Simulation summary

[rev-vdW-DF2] BaOCl in C2/m, No. 12: conventional cell volume = 282.5 Å³, number of atoms in the cell = 12
[rev-vdW-DF2] MgRuSn4 in I4/mcm: conventional cell volume = 524.2 Å³, number of formula units Z = 4
[DFT-LDA] CoGe2 (cobalt digermanide) in Cmce, No. 64: volume of the unit cell = 327.8 Å³, number of formula units Z = 8
[DFT (PBE)] HgS (mercury sulfide) in P3221, No. 154 (remark: doubtful): unit cell volume = 168.3 Å³, number of atoms in the cell = 6, volume per atom = 28.04 Å³
[PET-MAD-S 1.6 (machine-learned potential)] Pt3S2Se2Te2 in C2/m, No. 12 (remark: doubtful: it relaxed to a cell whose proportions differ from the given one's by over 8%): unit cell volume (Z = 2) = 429.3 Å³
[DFT (PBEsol)] Li2AgPb in F-43m: volume of the conventional unit cell = 291.9 Å³, number of atoms in the cell = 16, volume per atom = 18.25 Å³
[DFT (PBEsol)] Cs3CoS3 in Cmcm, No. 63: unit cell volume (Z = 4) = 1018 Å³, volume per atom = 36.37 Å³
[r2SCAN meta-GGA] SrAu3Al3 in P21/m: volume of the conventional unit cell (Z = 2) = 293.0 Å³
[r2SCAN meta-GGA] AgCu2InBi2 in P-4m2, No. 115: volume of the unit cell (6 atoms) = 133.5 Å³
[vdW-DF-cx] wurtzite GaN in P63mc: cell volume V = 46.67 Å³, number of atoms in the cell = 4
[PET-OMat-S (machine-learned potential)] CoTiRhSe4 in Cm, No. 8: conventional cell volume (14 atoms) = 252.5 Å³
[TM] Pb5S2Se3 in R3m, No. 160: unit-cell volume (hexagonal axes) = 1045 Å³, number of atoms in the cell = 30
[HSE06 hybrid DFT] Cs3Sb2Br9 in P-3m1: volume of the unit cell (Z = 1) = 561.7 Å³
[PET-OMat-S (machine-learned potential)] MgHgSi2As4 in I-4, No. 82: unit cell volume = 392.0 Å³, number of formula units Z = 2
[DFT-LDA] TiN (titanium nitride): unit cell volume (8 atoms) = 72.64 Å³, volume per atom = 9.080 Å³
[PET-OMat-S (machine-learned potential)] Li2Co3SbO8 in R-3m, No. 166: volume of the unit cell (hexagonal axes) = 419.3 Å³, number of atoms in the cell = 42, volume per atom = 9.982 Å³
[PET-OMAD-S (machine-learned potential)] Mo3InSe3 in P63/m, No. 176: volume of the conventional unit cell (14 atoms) = 298.1 Å³
[r2SCAN+rVV10] FrYCuS3 in Cmcm: volume of the unit cell (Z = 4) = 641.8 Å³
[DFT (PBEsol)] Cu3UO4 in I4/mmm, No. 139: cell volume V (16 atoms) = 174.7 Å³, volume per atom = 10.92 Å³
[r2SCAN meta-GGA] Mg6Pb2Ge in Immm, No. 71: unit cell volume (18 atoms) = 446.4 Å³
[PBE+U] NaNiSiO4 in P212121, No. 19: cell volume V = 398.7 Å³, number of formula units Z = 4
[optB86b-vdW] WMo3Te8 in P-6m2: unit cell volume = 304.1 Å³, number of formula units Z = 1
[rigid-ion Morse (force field)] MgZn2O3 in P3m1, No. 156: unit-cell volume (6 atoms) = 70.82 Å³
[HISS] Mn2AlPt in P4/mmm, No. 123 (remark: not the ground state): conventional cell volume (Z = 1) = 60.96 Å³
[DFT (PBEsol)] La2InGaO6 in P21/c, No. 14: volume of the conventional unit cell = 257.5 Å³, number of formula units Z = 2
[rev-vdW-DF2] Sn4SSe3 in Pm, No. 6: conventional cell volume (8 atoms) = 213.8 Å³
[HSE06 hybrid DFT] chalcopyrite copper gallium diselenide: conventional cell volume (Z = 4) = 354.6 Å³
[r2SCAN meta-GGA] 4H-Ge in P63/mmc: conventional cell volume = 182.4 Å³, number of atoms in the cell = 8
[r2SCAN+U] BiCrO3 (bismuth chromite) in Fd-3m, No. 227: volume of the unit cell = 992.8 Å³, number of atoms in the cell = 80
[r2SCAN meta-GGA] CsKAgAuCl6 in F-43m, No. 216: cell volume V (Z = 4) = 1066 Å³, volume per atom = 26.65 Å³
[r2SCAN meta-GGA] Ta3Ag2 in I4/mmm, No. 139: unit cell volume = 175.4 Å³, number of formula units Z = 2
[r2SCAN+D3(BJ)] SeOF2 (seleninyl fluoride) in P21/m, No. 11 (remark: doubtful: two programs disagree under rev-vdW-DF2): conventional cell volume = 122.2 Å³, number of formula units Z = 2